First-principles data

| compound | space group | method | remark | result |
|---|---|---|---|---|
| PuY2Cs2S6 | C2/m | r2SCAN+rVV10 | - | elastic constant C11 78.6 GPa; elastic constant C12 24.4 GPa; elastic constant C13 17.5 GPa; elastic constant C22 80.1 GPa; elastic constant C23 17.9 GPa; elastic constant C33 61.5 GPa |
| Al2AuPdSr | P4/nmm | DFT (r2SCAN) | - | elastic constant C11 136 GPa; elastic constant C12 45.8 GPa; elastic constant C13 70.6 GPa; elastic constant C33 107 GPa; elastic constant C44 32.3 GPa; elastic constant C66 21.2 GPa |
| AlRhNiY2 | Imm2 | DFT (r2SCAN) | - | elastic constant C11 157 GPa; elastic constant C12 94.3 GPa; elastic constant C13 80.9 GPa; elastic constant C22 152 GPa; elastic constant C23 55.4 GPa; elastic constant C33 175 GPa |
| Ga5Co2Ca | Immm | DFT (r2SCAN) | - | elastic constant C11 116 GPa; elastic constant C12 56.7 GPa; elastic constant C13 41.7 GPa; elastic constant C22 140 GPa; elastic constant C23 74.1 GPa; elastic constant C33 133 GPa |
| SbN2F5 | Immm | r2SCAN+rVV10 | - | elastic constant C11 159 GPa; elastic constant C12 6.4 GPa; elastic constant C13 4.9 GPa; elastic constant C22 14.5 GPa; elastic constant C23 3.4 GPa; elastic constant C33 18.5 GPa |
| Y4AsP2 | Cmcm | DFT (r2SCAN) | - | elastic constant C44 39.9 GPa; elastic constant C55 39.5 GPa; elastic constant C66 63.4 GPa |
| MgZrRh | P4/nmm | DFT (r2SCAN) | - | elastic constant C11 180 GPa; elastic constant C12 77.8 GPa; elastic constant C13 59.8 GPa; elastic constant C33 103 GPa; elastic constant C44 66.2 GPa; elastic constant C66 63.1 GPa |
| VWO4 | Pna21 | r2SCAN+U | - | elastic constant C44 143 GPa; elastic constant C55 200 GPa; elastic constant C66 95.3 GPa |
| PuCuKS3 | Cmcm | DFT (r2SCAN) | - | elastic constant C44 5.3 GPa; elastic constant C55 23.9 GPa; elastic constant C66 16.6 GPa |
| AlMg11Sr | C2/m | DFT (r2SCAN) | - | elastic constant C11 72.7 GPa; elastic constant C12 19.2 GPa; elastic constant C13 20.9 GPa; elastic constant C22 72.0 GPa; elastic constant C23 25.1 GPa; elastic constant C33 68.4 GPa |
| Cr4WTi | F-43m | DFT (r2SCAN) | - | elastic constant C11 343 GPa; elastic constant C12 213 GPa; elastic constant C44 96.4 GPa |
| C10H16MnO9S | P2_1 | r2SCAN+rVV10 | - | elastic constant C11 36.3 GPa; elastic constant C12 15.5 GPa; elastic constant C13 17.1 GPa; elastic constant C22 37.2 GPa; elastic constant C23 11.4 GPa; elastic constant C33 28.6 GPa |
| BiCe2Rb3Se6 | C2/m | r2SCAN+rVV10 | - | elastic constant C44 24.2 GPa; elastic constant C55 24.2 GPa; elastic constant C66 24.3 GPa; elastic constant C15 -10.7 GPa; elastic constant C25 10.6 GPa; elastic constant C35 0.0 GPa |
| MnGeO | P1 | DFT (r2SCAN) | - | elastic constant C24 18.0 GPa; elastic constant C25 -0.1 GPa; elastic constant C26 1.6 GPa; elastic constant C34 10.3 GPa; elastic constant C35 1.1 GPa; elastic constant C36 -0.8 GPa |
| CaAu2GeS4 | I222 | r2SCAN+rVV10 | elastically unstable | elastic constant C44 4.0 GPa; elastic constant C55 14.7 GPa; elastic constant C66 -5.0 GPa |
| In2Ag2Se3S | C2 | r2SCAN+rVV10 and r2SCAN | - | elastic constant C11 60.5 GPa; elastic constant C12 39.8 GPa; elastic constant C13 21.0 GPa; elastic constant C22 60.2 GPa; elastic constant C23 34.0 GPa; elastic constant C33 38.8 GPa |
| SrLu2O4 | Fd-3m | DFT (r2SCAN) | - | elastic constant C11 157 GPa; elastic constant C12 109 GPa; elastic constant C44 61.0 GPa |
| cubic NaTaO3 | Pm-3m | DFT (r2SCAN) | - | elastic constant C11 483 GPa; elastic constant C12 78.2 GPa; elastic constant C44 85.5 GPa |
| Ag2MgGeSe4 | I-4 | r2SCAN+rVV10 | - | elastic constant C11 66.9 GPa; elastic constant C12 49.2 GPa; elastic constant C13 46.7 GPa; elastic constant C33 58.3 GPa; elastic constant C44 13.2 GPa; elastic constant C66 21.4 GPa |
| Mo2WTi3B4 | Amm2 | DFT (r2SCAN) | - | elastic constant C44 218 GPa; elastic constant C55 208 GPa; elastic constant C66 214 GPa |
| Sr2NiSe3O9 | P-1 | r2SCAN+U | - | elastic constant C11 75.5 GPa; elastic constant C12 30.8 GPa; elastic constant C13 43.3 GPa; elastic constant C22 72.4 GPa; elastic constant C23 33.4 GPa; elastic constant C33 81.5 GPa |
| TiCoF6 | R-3 | r2SCAN+U | - | elastic constant C11 50.0 GPa; elastic constant C12 -19.3 GPa; elastic constant C13 19.3 GPa; elastic constant C33 77.8 GPa; elastic constant C44 44.1 GPa; elastic constant C14 -21.3 GPa |
| Mg3In4Sn | C2/m | DFT (r2SCAN) | - | elastic constant C46 -1.3 GPa |
| Ir2RhFe3 | Cmmm | DFT (r2SCAN) | - | elastic constant C11 413 GPa; elastic constant C12 98.4 GPa; elastic constant C13 219 GPa; elastic constant C22 410 GPa; elastic constant C23 219 GPa; elastic constant C33 296 GPa |